At the r²SCAN level, the Mössbauer hyperfine parameters of 99Ru in Zr-V-Ru compound ZrV4Ru5 [P4/mmm, #123] shows a mean IS (vs. metallic Ru) of 0.08 mm/s. According to r²SCAN, gallium silicide (Ga8Si) [P21/c, #14] has a density ρ of 5.58 g/cm³, a signed distance to the hull of all other phases (positive above) of 39 meV per atom, an energy of cohesion of 3.00 eV per atom and a density of states at the Fermi energy of 0.17 per eV per atom. According to r²SCAN, Ba2Ga3Al6 [P-62m] has a NN Al–Al separation of 2.61 angstrom, a nearest-neighbour bond length d(Ga–Al) of 2.62 angstrom and a nearest-neighbour bond length d(Ba–Ga) of 3.39 angstrom. At the r²SCAN level, the V-Fe compound VFe [Pm-3m, #221] shows a V magnetic moment of -1.30 μ_B and a Fe magnetic moment of 2.46 μ_B. Experimentally, VFe (Pm-3m) has an ordered moment of 0.9 μB (for Fe, ordered alloy, sublattice average, slight atomic disorder, neutron diffraction). At the r2SCAN+rVV10 and r2SCAN level, Mg2TeSe [Cm, #8] shows a vibrational frequency with the highest IR intensity of 260 1/cm, an IR intensity of the most intense mode of 296 km/mol, an IR intensity summed over all modes of 1104 km/mol and a highest polar longitudinal optical phonon frequency of 322 1/cm. According to r²SCAN, Hf3Ni2Pd2P4 [Pm] has a resistivity–mean free path product along the worst axis of 186 ×10⁻¹⁶ Ω m². At the r²SCAN level, cobalt silicide (Co2Si) [Fm-3m, #225] (-1% biaxial strain in the (001) plane) shows a lowest ω_opt(Γ) (< 0 if imaginary) of 239.9 1/cm. According to r2SCAN+rVV10, AlGa2AsSe3 [Cm, #8] has a CBM effective mass of 0.15 m_e. At the r²SCAN level, magnesium molybdenum oxide (Mg3MoO6) [R-3, #148] shows a V/N of 10.8 Å3/atom. At the r²SCAN level, the Ba-Ag-Sn compound Ba3Ag3Sn8 [C2/m, #12] shows an occupation n_5p per Ba atom of 6.0, a mean energy of the filled barium 5p states measured from the Fermi level of -14.05 eV, an occupation n_4d per Ag atom of 9.8, a mean energy of the filled silver 4d states measured from the Fermi level of -4.94 eV, an occupation n_5s per Sn atom of 1.6 and a mean energy of the filled tin 5s states measured from the Fermi level of -7.14 eV. According to r²SCAN, a (110)-oriented film of Ca-Sc-Zn-Ga compound CaScZnGa (about 7 Å thick, with Mg for the outermost Ca) has an E_vac − E_F of 4.08 eV. According to r2SCAN+rVV10, R-3m NaTmS2(10-14) on I-42d CuBS2(110) has an ideal work of separation of 0.36 J/m², a d_min (film–substrate) of 2.29 angstrom and an interface dipole potential step ΔV of -0.25 eV. According to r2SCAN + SOC, p-type conduction in Ca2NI [P63/mmc, #194] has a maximum PF/τ at 600 K of 19 ×10¹⁰ W/(m K² s) and a maximum PF/τ at 900 K of 25 ×10¹⁰ W/(m K² s). According to r²SCAN, the Co-Al compound CoAl4 [Cmmm, #65] has a density ρ of 3.71 g/cm³, a signed distance to the hull of all other phases (positive above) of 72 meV per atom, an energy of cohesion of 4.05 eV per atom and a density of states at the Fermi energy of 0.20 per eV per atom. According to r²SCAN, the Ni-Pd-Zn compound NiPd2Zn9 [P-1, #2] has a plasma frequency ω_p of 6.55 eV, an rms electron group velocity at E_F of 8.90 ×10⁵ m/s, a ρ·λ of 10.8 ×10⁻¹⁶ Ω m², a ħω_p,min of 5.48 eV, a maximum plasma energy ħω_p of 7.22 eV and a best-axis ρλ of 9.37 ×10⁻¹⁶ Ω m². According to MACE-MPA-0 (machine-learned potential), the Mo-Pt-Co compound MoPt2Co [Cmcm, #63] has an arithmetic mean of the Voigt and Reuss shear moduli of 121.0 GPa, a Young's modulus (Voigt–Reuss–Hill average) of 315.7 GPa, a Poisson's ratio (Voigt–Reuss–Hill average) of 0.305, a longitudinal sound speed in the polycrystalline material of 5.190 km/s, a polycrystalline shear wave velocity of 2.750 km/s and a Debye temperature derived from elastic moduli of 378.4 K. According to r2SCAN+rVV10 with HSE06 band edges, a V_{S} center in In2AgAsS2 [I-4m2, #119] (remark: further charges may be stable) has a zero-phonon line for hole capture in charge state +1 of 0.40 eV, a structural relaxation energy after a defect of charge +1 captures a hole of 0.63 eV, a mean phonon energy of the q → q + 1 hole-capture transition with q = +1 of 10 meV, a S (Huang–Rhys, lower bound) for h⁺ capture at q = +1 of 61.7 and a classical hole capture barrier (q = +1) of 0.02 eV. According to r²SCAN, SnIrS [P21/c] has an incompressibility of 129 GPa. According to evGW@r2SCAN, Ag2CaSiSTe3 [Cm, #8] has a calculated E_g of 2.40 eV. According to r²SCAN, the La-Au-Zn compound LaAuZn [Pnma, #62] has a volume-normalized absorption cross section of a small nanosphere in water (400–700 nm) of 26 μm²/μm³ and a volume-normalized absorption cross section of a small nanosphere in water (700–1350 nm) of 4.6 μm²/μm³. At the r2SCAN with HSE06 band edges level, a Fe_{Zn} center in ordered Hg0.5Zn0.5S [Cm, #8] (site 2a at 0.49 0 0.48) (remark: further charges may be stable) shows a free-to-bound emission linewidth at 300 K (hole capture in charge state 0) of 0.29 eV. According to r²SCAN, a neutral V_{Er} center in erbium cobalt silicide (ErCoSi2) [Cmcm, #63] (Er-rich) has a defect formation enthalpy ΔH_f of 4.74 eV. According to r²SCAN, NiSb2 [Pnnm] has a mean E_vac for a set of vacancies of 1.63 eV. At the r²SCAN level, the Ca-Pd-Al compound CaPdAl5 [P4/mmm, #123] (remark: metallic, and in good metals electrons carry most of the heat) shows a ratio of bulk to shear moduli (K/G) of 1.38, a compressional wave velocity of 6.70 km/s, a transverse elastic wave velocity v_t of 4.07 km/s, an average sound speed v_avg of 4.50 km/s, a θ_Debye of 507 K and a κ_min of 1.2 W m-1 K-1.